DFT results

Within DFT (PBEsol), InAlNa4I6 (C2/m) (remark: doubtful: it relaxed to a cell whose proportions differ from the given one's by over 8%) is found to have a compression modulus of 18 GPa. Within DFT (r2SCAN), Nd2SiO5 (P21/c) is found to have a compression modulus of 114 GPa. TaMnSr2O6 (P21/c) was studied in r²SCAN+U, where its compression modulus equals 156 GPa. ScMn6Sn6 (P6/mmm) was studied in DFT (r2SCAN), where its compression modulus equals 65 GPa.